Simulation summary

CdGa4As4S (R3m)
functional: r²SCAN
4d-projected electron count per Cd site in the occupied bands: 10
band center ε_4d − E_VBM of occupied Cd states: -8.64 eV
4s-projected electron count per Ga site in the occupied bands: 1.1
band center ε_4s − E_VBM of occupied Ga states: -7.01 eV
4p-projected electron count per Ga site in the occupied bands: 1.8
4s-projected electron count per As site in the occupied bands: 1.5

monoclinic Cu₂ZrSe₂S (C2/m)
functional: r²SCAN
3d-projected electron count per Cu site in the occupied bands: 9.7
band center ε_3d − E_VBM of occupied Cu states: -2.34 eV
4d-projected electron count per Zr site in the occupied bands: 2.8
4p-projected electron count per Se site in the occupied bands: 4.7
band center ε_4p − E_VBM of occupied Se states: -3.39 eV
3p-projected electron count per S site in the occupied bands: 4.7

cubic VFeCoGe (F4̄3m)
functional: r²SCAN
3d-projected electron count per V site in the occupied bands: 3.9
occupied V 3d band center relative to the Fermi level: -2.62 eV
3d-projected electron count per Fe site in the occupied bands: 7.0
occupied Fe 3d band center relative to the Fermi level: -1.95 eV
3d-projected electron count per Co site in the occupied bands: 7.9
occupied Co 3d band center relative to the Fermi level: -2.36 eV

La3Ag9Zn2 (Immm)
functional: r²SCAN
5d-projected electron count per La site in the occupied bands: 2.4
occupied La 5d band center relative to the Fermi level: -2.19 eV
4f-projected electron count per La site in the occupied bands: 0.2
occupied La 4f band center relative to the Fermi level: -1.89 eV
4d-projected electron count per Ag site in the occupied bands: 9.8
occupied Ag 4d band center relative to the Fermi level: -5.07 eV

Sc2RhPt3Si4 (P-4m2)
functional: r²SCAN
3d-projected electron count per Sc site in the occupied bands: 1.8
occupied Sc 3d band center relative to the Fermi level: -2.25 eV
4d-projected electron count per Rh site in the occupied bands: 8.4
occupied Rh 4d band center relative to the Fermi level: -3.46 eV
5d-projected electron count per Pt site in the occupied bands: 8.9
occupied Pt 5d band center relative to the Fermi level: -4.94 eV

triclinic ordered ReTe₀.₅SeS₀.₅ (P1̄)
functional: r2SCAN+rVV10
4p-projected electron count per Se site in the occupied bands: 4.3
band center ε_4p − E_VBM of occupied Se states: -3.54 eV
3p-projected electron count per S site in the occupied bands: 4.2
band center ε_3p − E_VBM of occupied S states: -4.61 eV

triclinic Fe₃Cr₁₂S₂₀ (P1̄)
functional: r²SCAN
3d-projected electron count per Fe site in the occupied bands: 6.4
occupied Fe 3d band center relative to the Fermi level: -3.37 eV
3d-projected electron count per Cr site in the occupied bands: 4.7
occupied Cr 3d band center relative to the Fermi level: -3.00 eV
3p-projected electron count per S site in the occupied bands: 4.7
occupied S 3p band center relative to the Fermi level: -4.17 eV

orthorhombic TlGd₂Cu₃S₅ (Cmcm)
functional: r²SCAN
3d-projected electron count per Cu site in the occupied bands: 9.7
band center ε_3d − E_VBM of occupied Cu states: -1.95 eV
3p-projected electron count per S site in the occupied bands: 4.8
band center ε_3p − E_VBM of occupied S states: -3.33 eV